DFT results

r2SCAN run on Ca-Pd compound CaPd12 (P6/mmm) finished: unscreened Drude plasma frequency ħω_p = 4.13 eV, lowest-energy plasmon = 7.73 eV, negative of the ratio of the real to the imaginary part of the permittivity at 633 nm = 0.51, solar absorptivity of the opaque material = 33 %, VLT (10 nm film) = 25 %, spectral width of the indefinite-permittivity range = 0.00 eV
r²SCAN+rVV10 run on C8H13ClN4O3 (C2) finished: average QTAIM charge of C = 0.75 e, average QTAIM charge of H = 0.29 e, average QTAIM charge of O = -1.28 e, average QTAIM charge of N = -1.30 e, average QTAIM charge of Cl = -0.76 e